Calculated properties

rhombohedral In2S3 in R-3c was studied in HSE, where its volume of the conventional unit cell (hexagonal axes) equals 663.5 Å³ and its number of atoms in the cell equals 30.

Within r²SCAN, orthorhombic LiCd2InSe4 in Pmn21 is found to have a volume of the conventional unit cell of 441.6 Å³ and a number of atoms in the cell of 16.

Within HSE, orthorhombic Pb7TiO16 in Immm is found to have a volume of the conventional unit cell (48 atoms) of 641.8 Å³ and a volume per atom of 13.37 Å³.

Within r²SCAN, tetragonal Mg2ScPd3 in P4/mmm is found to have a volume of the conventional unit cell of 99.07 Å³ and a number of atoms in the cell of 6.